First-principles data

WCu2Te4 [I-42m, No. 121], hole transport by HSE06 with spin–orbit coupling => Seebeck coefficient at 300 K and a carrier concentration of 1e+18 cm⁻³ 460 μV/K, Seebeck coefficient at 300 K and a carrier concentration of 1e+19 cm⁻³ 267 μV/K, Seebeck coefficient at 300 K and a carrier concentration of 1e+20 cm⁻³ 115 μV/K, Seebeck coefficient at 300 K and a carrier concentration of 1e+21 cm⁻³ 35 μV/K
Ba3Sb2O6 [P-1], electrons by HSE06 with spin–orbit coupling => Seebeck coefficient at 300 K and a carrier concentration of 1e+18 cm⁻³ -650 μV/K, Seebeck coefficient at 300 K and a carrier concentration of 1e+19 cm⁻³ -452 μV/K, Seebeck coefficient at 300 K and a carrier concentration of 1e+20 cm⁻³ -254 μV/K
ordered BaTe0.2Se0.8 [Immm, No. 71], hole transport by r²SCAN with spin–orbit coupling => Seebeck coefficient at 300 K and a carrier concentration of 1e+18 cm⁻³ 499 μV/K, Seebeck coefficient at 300 K and a carrier concentration of 1e+19 cm⁻³ 309 μV/K, Seebeck coefficient at 300 K and a carrier concentration of 1e+20 cm⁻³ 158 μV/K, Seebeck coefficient at 300 K and a carrier concentration of 1e+21 cm⁻³ 59 μV/K
K3VO8C [Cm, No. 8], mobile electrons by HSE06 with spin–orbit coupling (remark: The electrons are so heavy that they may hop rather than move in bands, which the calculation assumes) => Seebeck coefficient at 300 K and a carrier concentration of 1e+18 cm⁻³ -742 μV/K, Seebeck coefficient at 300 K and a carrier concentration of 1e+19 cm⁻³ -544 μV/K, Seebeck coefficient at 300 K and a carrier concentration of 1e+20 cm⁻³ -346 μV/K, Seebeck coefficient at 300 K and a carrier concentration of 1e+21 cm⁻³ -150 μV/K